Simulation summary

r2SCAN+U gives CoF₆Re [R3̄] a site moments (Co) of 2.63 μB, a site moments (Re) of -1.47 μB and a site moments (F) of -0.04 μB.